{"formula": "LuScSi2O7", "sg": "C2", "xc": "MACE-MPA-0 (machine-learned potential)", "conventional cell volume [Å³]": 269.8, "number of atoms in the cell": 22, "volume per atom [Å³]": 12.26}
{"formula": "MgCd2S3", "sg": "P-3m1", "xc": "r²SCAN", "cell volume V [Å³]": 116.7, "number of atoms in the cell": 6, "volume per atom [Å³]": 19.45}
{"formula": "SrS2", "sg": "No. 139", "xc": "r²SCAN", "conventional cell volume (6 atoms) [Å³]": 160.3}
{"formula": "LaPtNiAl", "sg": "R3m", "xc": "LDA", "cell volume V (hexagonal axes, 12 atoms) [Å³]": 225.7}
{"formula": "Rh2CuNiAl2", "sg": "No. 65", "xc": "r²SCAN", "cell volume (24 atoms) [Å³]": 368.7, "volume per atom [Å³]": 15.36}
{"formula": "Y3Cu2Ge3", "sg": "No. 189", "xc": "PBE", "conventional cell volume [Å³]": 169.8, "number of formula units Z": 1}
{"formula": "ordered Ga0.75Al0.25P", "sg": "No. 121", "xc": "GFN1-xTB (tight binding)", "conventional cell volume [Å³]": 355.3, "number of atoms in the cell": 16}
{"formula": "hexagonal close-packed Pd", "xc": "PBEsol", "cell volume V [Å³]": 29.33, "number of atoms in the cell": 2, "volume per atom [Å³]": 14.67}
{"formula": "Ba2SrNb2O8", "sg": "No. 166", "xc": "PET-MAD-S 1.6+D3(BJ) (machine-learned potential)", "cell volume (hexagonal axes) [Å³]": 651.7, "number of atoms in the cell": 39}
{"formula": "La2ScTe2S2", "sg": "No. 139", "xc": "MACE-MPA-0 (machine-learned potential)", "unit cell volume (14 atoms) [Å³]": 384.7, "volume per atom [Å³]": 27.48}
{"formula": "Cs2MgH4", "sg": "No. 139", "xc": "LDA", "cell volume V (Z = 2) [Å³]": 247.1, "volume per atom [Å³]": 17.65}
{"formula": "Nb2S", "sg": "No. 12", "xc": "r²SCAN", "cell volume V (24 atoms) [Å³]": 423.8, "volume per atom [Å³]": 17.66}